First-principles data

K3CdIn3Br8 (space group R-3m) | r2SCAN+rVV10 | density of states effective mass for electrons: 0.98 m0 | effective density of states in the conduction band at 300 K: 2.4e+19 cm⁻³ | ΔE to next CB: 0.32 eV | effective mass of holes: 1.7 m0 | DOS effective mass m*_DOS (holes): 2.4 m0 | effective density of states in the valence band at 300 K: 9.1e+19 cm⁻³
rhombohedral Li₂CaSnBr₆ (space group R3, #146) | r2SCAN+rVV10 | density of states effective mass for electrons: 1.2 m0 | effective density of states in the conduction band at 300 K: 3.1e+19 cm⁻³ | ΔE to next CB: 0.44 eV | effective mass of holes: 3.6 m0 | DOS effective mass m*_DOS (holes): 11 m0 | effective density of states in the valence band at 300 K: 9e+20 cm⁻³
Rb2PtI6 (space group Fm-3m) | r2SCAN+rVV10 | density of states effective mass for electrons: 0.67 m0 | effective density of states in the conduction band at 300 K: 1.4e+19 cm⁻³ | ΔE to next CB: 1.26 eV | effective mass of holes: 1.0 m0 | DOS effective mass m*_DOS (holes): 4.0 m0 | effective density of states in the valence band at 300 K: 2e+20 cm⁻³
V2(PO4)3 (space group P21/c) | r2SCAN+U | density of states effective mass for electrons: 9.0 m0 | effective density of states in the conduction band at 300 K: 6.8e+20 cm⁻³ | separation between the lowest conduction band and the next one of the same spin: 0.00 eV | energy of the opposite-spin conduction band minimum above the CBM: 0.10 eV | effective mass of holes: 4.6 m0 | DOS effective mass m*_DOS (holes): 2.6 m0